Simulation summary

- Ti2Co3 (I4/mmm): r2SCAN+SOC magnetic anisotropy constant -0.81 MJ/m³, magnetic anisotropy energy -0.11 meV per magnetic atom, spin magnetisation 0.57 T
- tetragonal Ir2Nb (No. 141): r2SCAN meta-GGA (remark: metallic, and in good metals electrons carry most of the heat) bulk over shear modulus 2.10, longitudinal sound speed 5.40 km/s, transverse sound speed 2.91 km/s, mean sound speed 3.25 km/s, Debye temperature 390 K, minimum lattice thermal conductivity 1.0 W/(m K)
- PtSiP (P21): r2SCAN shifted to the HSE06 gap refractive index at long wavelengths 4.34, electronic permittivity 18.8, refractive index at 589 nm 4.71, birefringence at long wavelengths 0.411, birefringence at 589 nm 0.523, onset of direct absorption at 1 per μm 1.05 eV
- AsSe2 (C2): r2SCAN+SOC undoped conductivity over relaxation time (best conducting, 600 K) 7e-05 ×10¹⁸ per Ω m s, undoped conductivity over relaxation time (best conducting, 900 K) 0.0078 ×10¹⁸ per Ω m s, undoped conductivity over relaxation time (second, 600 K) 6.2e-05 ×10¹⁸ per Ω m s, undoped conductivity over relaxation time (second, 900 K) 0.0066 ×10¹⁸ per Ω m s, undoped conductivity over relaxation time (third, 600 K) 2.2e-05 ×10¹⁸ per Ω m s, undoped conductivity over relaxation time (third, 900 K) 0.0022 ×10¹⁸ per Ω m s
- Ca2PdSn8 (P4/mmm): r2SCAN meta-GGA interband ε2 (3 eV) 10, interband ε2 (5 eV) 5.2
- MoPt5Zn4 (P4/mmm): r2SCAN meta-GGA resistivity times mean free path along worst axis 17.3 ×10⁻¹⁶ Ω m²
- orthorhombic ZnHfMg14 (No. 38): r2SCAN meta-GGA mean Bader charge (Hf) -4.87 e, mean Bader charge (Zn) -2.10 e
- Im-3m Nb(110) on P-4m2 InGaAs2(112) [zincblende (110)]: r2SCAN+rVV10 with HSE06 band edges (remark: this method failed a lab check: a barrier's change between two metals on one substrate) electron barrier -0.14 eV, hole barrier 0.70 eV